First-principles data

formula	symmetry	theory	result
CuLiSO₄	I4̄	PBEsol+D3(BJ)	unit cell volume (Z = 2) 162.7 Å³; volume per atom 11.62 Å³
MgSbSe₂I	C2/m	r²SCAN	unit cell volume 568.2 Å³; number of atoms in the cell 20